Computed values

At the r²SCAN+U level, NiAs$_{2}$O$_{6}$ (space group P$\bar{3}$1m, no. 162) shows an isochoric specific heat at 298 K of 0.497 J/(g K). According to r²SCAN+rVV10, BaSrAl$_{2}$ (space group Cmcm, no. 63) has a nearest neighbours (Al–Al) of 2.61 Å, a nearest neighbours (Sr–Al) of 3.43 Å and a nearest neighbours (Ba–Al) of 3.61 Å. According to DFT-HSE06, electrons in rock-salt DyP has a highest power factor over relaxation time (300 K) of 2.8 ×10¹⁰ W/(m K² s), a highest power factor over relaxation time (600 K) of 10 ×10¹⁰ W/(m K² s) and a highest power factor over relaxation time (900 K) of 20 ×10¹⁰ W/(m K² s). At the HSE06 + SOC level, IrSbP (space group P2$_{1}$/c, no. 14) shows a undoped Seebeck coefficient (best conducting, 900 K) of 584 μV/K, a undoped Seebeck coefficient (second, 900 K) of 404 μV/K and a undoped Seebeck coefficient (third, 900 K) of 65 μV/K. According to DFT-r2SCAN, CaMg$_{2}$ (space group Fd$\bar{3}$m, no. 227) has a field gradient Vzz (Ca) of 0.00 ×10²¹ V/m², a field gradient Vzz (Mg) of -0.18 ×10²¹ V/m², a field gradient's asymmetry (Mg) of 0.00, a quadrupole coupling size (Mg) of 0.847 MHz and a highest NQR line (Mg) of 0.254 MHz. According to DFT (LDA), TaS (space group P6$_{3}$/mmc, no. 194) has a volume of 14.7 Å³ per atom. According to r²SCAN+rVV10, C$_{16}$H$_{12}$N$_{2}$O$_{8}$ (space group P$\bar{1}$, no. 2) has a formation energy of -0.24 eV per atom. At the r²SCAN+rVV10 shifted to the HSE06 gap level, Y2TeSeS (space group C2/m) shows a refractive index at 589 nm (at 12° from a) of 2.80, a refractive index at 589 nm (at 54° from c) of 2.96 and a refractive index at 589 nm (along b) of 3.01. At the r²SCAN+rVV10 level, LaOI (space group P4/nmm, no. 129) (at 600 K) shows a lattice thermal conductivity (a) of 3.9 W/(m K), a lattice thermal conductivity (b) of 3.9 W/(m K) and a lattice thermal conductivity (c) of 0.57 W/(m K). According to r²SCAN+U+rVV10, CsScVI$_{6}$ (space group P312, no. 149) has a net magnetic moment of 0.33 μB per atom. At the r²SCAN+rVV10 level, the trigonal GeO$_{2}$(10$\bar{1}$0)/single-layer WSe$_{2}$ interface (remark: this method missed its lab check) shows a static permittivity of the film's bulk crystal along the normal of 6.02 and an electronic permittivity of the film's bulk crystal along the normal of 2.99. At the DFT-r2SCAN level, DyGaO3 (space group Pnma) shows a mean Bader basin volume (Dy) of 12.8 Å³, a mean Bader basin volume (Ga) of 6.8 Å³ and a mean Bader basin volume (O) of 11.7 Å³. At the DFT-r2SCAN level, ScMnCo$_{4}$ (space group F$\bar{4}$3m, no. 216) shows a states at the Fermi level of 1.05 per eV per atom. At the r²SCAN+rVV10 level, Th$_{3}$Bi$_{4}$ (space group I$\bar{4}$3d, no. 220) shows a band centre from the valence band top (filled shells, Bi 6p) of -2.31 eV. According to r²SCAN+rVV10 with HSE06 band edges, antisite Te on the Se sublattice in ZnIn$_{2}$Te$_{3}$Se (space group P1, no. 1) (in the growth that favours it most) has a formation energy with Fermi level in mid gap of -0.02 eV. According to DFT-r2SCAN, a neutral missing Fe atom in Li$_{3}$FeN$_{2}$ (space group Ibam, no. 72) (Fe-rich) (remark: ends as Li on Fe's site beside a vacancy of Li) has a unrelaxed formation energy of 4.76 eV and a change of net moment of 2 μB.